First-principles data

Q: What does r2SCAN+U+rVV10 give for Ni(HNO3)(NO3)2 in P1?
A: The volume of the unit cell is 144.5 Å³ and the number of formula units Z is 1.

Task: estimate the r²SCAN result for SrNi3B in P6/mmm.
Answer: volume of the unit cell (Z = 2) 159.2 Å³ and volume per atom 15.92 Å³

Task: estimate the r2SCAN+U result for Cu3Ni4O7 (copper nickel oxide) in P1.
Answer: volume of the unit cell 131.2 Å³ and number of formula units Z 1

Task: estimate the r2SCAN+rVV10 result for Y3BiTe2 (yttrium bismuth telluride) in P-3m1.
Answer: volume of the unit cell 177.9 Å³ and number of atoms in the cell 6

Q: What does GGA-PBE give for PbAl2HfO6 (lead aluminum hafnium oxide) in P4/mmm?
A: The volume of the unit cell is 104.5 Å³, the number of atoms in the cell is 10 and the volume per atom is 10.45 Å³.

Q: What does GGA-PBE give for cubic perovskite BZO?
A: The volume of the unit cell is 76.30 Å³, the number of formula units Z is 1 and the volume per atom is 15.26 Å³.

Q: What does MACE-MPA-0 (machine-learned potential) give for intermetallic CoAg in P2/m?
A: The volume of the unit cell (8 atoms) is 116.7 Å³.

Task: estimate the GGA-PBEsol result for W3C in Pnma.
Answer: volume of the unit cell 206.0 Å³, number of atoms in the cell 16 and volume per atom 12.87 Å³

Task: estimate the MACE-MPA-0 (machine-learned potential) result for Y4CuZn2Ga in R-3m.
Answer: volume of the unit cell (hexagonal axes) 540.0 Å³, number of formula units Z 3 and volume per atom 22.50 Å³

Task: estimate the GGA-PBE result for manganese aluminum germanide in P4/nmm.
Answer: volume of the unit cell 79.74 Å³ and number of formula units Z 2

Task: estimate the MACE-MPA-0 (machine-learned potential) result for TiWO5 (titanium tungsten oxide) in I4mm.
Answer: volume of the unit cell (14 atoms) 251.3 Å³

Q: What does LDA give for PtTe (platinum telluride) in R-3m?
A: The volume of the unit cell (hexagonal axes) is 267.1 Å³ and the number of formula units Z is 6.

Q: What does r²SCAN give for BaCdAu2(CN)6 in P1?
A: The volume of the unit cell is 324.8 Å³ and the number of atoms in the cell is 16.

Q: What does r²SCAN give for LaAg2Au2 in Immm?
A: The volume of the unit cell (10 atoms) is 217.2 Å³.

Q: What does MACE-MPA-0 (machine-learned potential) give for Y4PO4Cl in P2/m?
A: The volume of the unit cell is 171.1 Å³ and the number of formula units Z is 1.

Q: What does GGA-PBEsol give for Ti3ReAu2 in P4/mmm?
A: The volume of the unit cell is 96.08 Å³ and the number of formula units Z is 1.

Task: estimate the GGA-PBEsol result for HgPbTe2 in P4/mmm.
Answer: volume of the unit cell 121.3 Å³ and number of formula units Z 1

Q: What does GFN1-xTB (tight binding) give for Cu4Cl2IBr in I-4?
A: The volume of the unit cell is 380.9 Å³ and the number of formula units Z is 2.

Task: estimate the LAK result for ordered Si0.5Sn0.5 in R-3m.
Answer: volume of the unit cell (hexagonal axes) 340.0 Å³, number of atoms in the cell 12 and volume per atom 28.33 Å³

Q: What does EAM (force field) give for intermetallic Pd3Co7 in C2/m?
A: The volume of the unit cell (20 atoms) is 249.2 Å³.

Task: estimate the GGA-PBE result for Nb4AsP3 in C2.
Answer: volume of the unit cell 262.2 Å³ and number of formula units Z 2

Q: What does LAK give for LiZnH2 (lithium zinc hydride) in P4/mmm?
A: The volume of the unit cell (Z = 1) is 38.99 Å³.

Q: What does r²SCAN give for ZrSn3S8 (zirconium tin sulfide) in R-3m?
A: The volume of the unit cell (hexagonal axes, 36 atoms) is 857.9 Å³.

Q: What does GGA-PBE give for Co2Ni2SiGe in P3m1 (remark: doubtful)?
A: The volume of the unit cell is 68.16 Å³, the number of formula units Z is 1 and the volume per atom is 11.36 Å³.

Task: estimate the r²SCAN result for intermetallic Zr2W3Re in R-3m.
Answer: volume of the unit cell (hexagonal axes, 18 atoms) 327.8 Å³ and volume per atom 18.21 Å³

Task: estimate the r²SCAN result for WFe3Co2Al4 in P4/nmm.
Answer: volume of the unit cell 233.8 Å³ and number of atoms in the cell 20

Q: What does PET-OMat (a learned potential that was trained on PBE), at its own relaxed structure and not DFT's give for aluminum tribromide in P2_1/c?
A: The volume of the unit cell (16 atoms) is 754.7 Å³.

Task: estimate the r²SCAN result for 3R-silver chromite.
Answer: volume of the unit cell (hexagonal axes, Z = 3) 142.7 Å³

Task: estimate the GGA-PBEsol result for ordered Ge0.5Si0.5O2 in C2.
Answer: volume of the unit cell 396.5 Å³ and number of atoms in the cell 24

Q: What does r²SCAN give for HfGe5N8 in F-43m?
A: The volume of the unit cell (Z = 4) is 590.2 Å³ and the volume per atom is 10.54 Å³.

Task: estimate the LDA result for MgZnSSe in P3m1.
Answer: volume of the unit cell 89.29 Å³, number of formula units Z 1 and volume per atom 22.32 Å³

Task: estimate the LDA result for NaSnSi (sodium tin silicide) in P4/nmm.
Answer: volume of the unit cell (Z = 2) 152.3 Å³ and volume per atom 25.38 Å³